Calculated properties

We ran r2SCAN+rVV10 on a film of cubic Cu₂O(110) on tetragonal Cu₂CdSnTe₄(001) and found that its d_min (film–substrate) is 1.95 Å.
When holes in Pd₄Ti₃Sb₄ (I4̄2m) is calculated with r2SCAN + SOC (remark: The undoped crystal's own electrons and holes change the coefficient by 10 μV/K or more up to 10¹⁸ per cm³ at 600 K and up to 10¹⁹ at 900 K, and the second set's often at heavier doping and lower temperature too. Those values hang on the gap, and on giving electrons and holes the same relaxation time), the S at carrier concentration 1e+18 cm⁻³ and T = 600 K is 606 μV/K, the S at carrier concentration 1e+19 cm⁻³ and T = 600 K is 530 μV/K, the S at carrier concentration 1e+20 cm⁻³ and T = 600 K is 336 μV/K and the S at carrier concentration 1e+21 cm⁻³ and T = 600 K is 155 μV/K.
When La2RhCuAs2O2 (P-4m2) is calculated with r2SCAN meta-GGA, the Vzz(Cu) is 1.95 ×10²¹ V/m², the EFG asymmetry parameter η at the Cu site is 0.00, the magnitude of CQ(Cu) is 10.4 MHz, the highest NQR transition frequency for Cu is 5.18 MHz, the Vzz(As) is -1.92 ×10²¹ V/m² and the EFG asymmetry parameter η at the As site is 0.07.
We ran HSE06 + SOC on holes in NbBaO₃ (P6₃/mmc) and found that its S at carrier concentration 1e+18 cm⁻³ and T = 600 K is 632 μV/K, its S at carrier concentration 1e+19 cm⁻³ and T = 600 K is 437 μV/K, its S at carrier concentration 1e+20 cm⁻³ and T = 600 K is 242 μV/K and its S at carrier concentration 1e+21 cm⁻³ and T = 600 K is 80 μV/K.